* Al4CaO7 (C2/c): DFT-HSE06 unit cell volume (48 atoms) 597.6 Å³